Calculated properties

Task: estimate the Eliashberg theory (on r²SCAN's linear response, with PBEsol's spin-orbit correction) result for WRu7 (P-6m2).
Answer: coherence length without defects in r2SCAN, with any correction for spin-orbit coupling 252 nm, product of λ and the phonons' mean square energy in r2SCAN, with any correction for spin-orbit coupling 281 meV² and logarithmic mean energy of the phonons that couple 22.7 meV

Task: estimate the Eliashberg theory (on r²SCAN's linear response, with PBEsol's spin-orbit correction) result for D03 Ta$_3$W (Fm-3m).
Answer: coherence length without defects in r2SCAN, with any correction for spin-orbit coupling 185 nm, product of λ and the phonons' mean square energy in r2SCAN, with any correction for spin-orbit coupling 158 meV² and logarithmic mean energy of the phonons that couple in r2SCAN, with any correction for spin-orbit coupling 13.9 meV